{"compound": "trigonal InScN2", "space_group": "P3m1", "method": "MACE-MPA-0 (machine-learned potential)", "softest optical mode frequency at q = 0 (negative if unstable) [cm-1]": 113.2}
{"compound": "rhombohedral AlGaSb2", "space_group": "R-3m", "method": "DFT-LDA", "softest optical mode frequency at q = 0 (negative if unstable) [cm-1]": 79.40}
{"compound": "B3 ZnO", "system": "+1.2% biaxial strain in the (001) plane", "method": "PBE+D3", "softest optical mode frequency at q = 0 (negative if unstable) [cm-1]": 386.8}
{"compound": "HfTi2C3", "space_group": "I4/mmm", "method": "DFT (PBEsol)", "softest optical mode frequency at q = 0 (negative if unstable) [cm-1]": 180.2, "phonon-limited basal-plane resistivity at 300 K [uOhm cm]": 21.50, "e-ph resistivity at 300 K (I ∥ c) [uOhm cm]": 17.45, "dimensionless electron–phonon coupling λ_el-ph": 0.194, "mean free path of electrons at 300 K [nm]": 18.94}
{"compound": "hcp Cd", "space_group": "P6_3/mmc", "system": "at 3 GPa", "method": "DFT (PBEsol)", "softest optical mode frequency at q = 0 (negative if unstable) [cm-1]": 43.16}
{"compound": "tetragonal Al2HgS4", "space_group": "I-4", "method": "DFT (PBEsol)", "softest optical mode frequency at q = 0 (negative if unstable) [cm-1]": 65.66, "average κ_L at 300 K [W/m·K]": 3.201, "basal-plane (⊥ c) lattice thermal conductivity at T = 300 K [W/m·K]": 3.190, "c-axis phonon thermal conductivity κ_ph at T = 300 K [W/m·K]": 3.223, "average κ_L at 300 K (isotopically pure) [W/m·K]": 3.215}
{"compound": "alpha-quartz SiO2", "system": "at 2 GPa", "expt.": "SiO2 (quartz, P3121) at ambient pressure: thermal conductivity = 7.6 W/(m K) (293 K); SiO2 (α-quartz, P3121) at ambient pressure: thermal conductivity = 6.2 W/(m K) (single crystal, in the basal plane, 293 K), thermal conductivity = 12 W/(m K) (along c, 273 K)", "method": "DFT (PBEsol)", "softest optical mode frequency at q = 0 (negative if unstable) [cm-1]": 130.4, "average κ_L at 300 K [W/m·K]": 7.847, "basal-plane (⊥ c) lattice thermal conductivity at T = 300 K [W/m·K]": 5.635, "c-axis phonon thermal conductivity κ_ph at T = 300 K [W/m·K]": 12.27, "average κ_L at 300 K (isotopically pure) [W/m·K]": 7.865}
{"compound": "hexagonal Cs3Sb", "space_group": "P6_3/mmc", "method": "DFT (PBEsol)", "softest optical mode frequency at q = 0 (negative if unstable) [cm-1]": 20.67}